First-principles data

Task: estimate the r2SCAN meta-GGA result for rhombohedral AlCdAsSe in R3m.
Answer: one-dimensional √⟨u²⟩ for Cd at 0 K 4.6 pm and one-dimensional √⟨u²⟩ for Cd at 300 K 13.5 pm